First-principles data

| Compound | Space group | Case | Method | Result |
|---|---|---|---|---|
| (001) orthorhombic CaPdAl surface | #57 | terminated by half a layer of Al, with CaPd beneath | r2SCAN meta-GGA | displacement of surface aluminum atoms away from the middle of the slab -0.27 Å |
| (0001) trigonal Mn3Cr2Te8 surface | #164 | terminated by half a layer of Cr, with 3 Te beneath | r²SCAN+rVV10 | displacement of surface chromium atoms away from the middle of the slab -0.10 Å |